Computed values

Q: What does r2SCAN+rVV10 give for KNa2AsS4 in I-42m?
A: The electron mass (in the ab plane) is 0.82 m_e and the electron mass (along c) is 0.65 m_e.